Calculated properties

HfO2 in Pca21; HSE06+BSE; EB of the lowest-lying direct exciton: 0.710 eV; first bright exciton energy EX: 5.546 eV; n(589 nm) with excitonic effects: 2.155; vs measured: HfO2 (phase not stated): refractive index = 1.95 (infrared)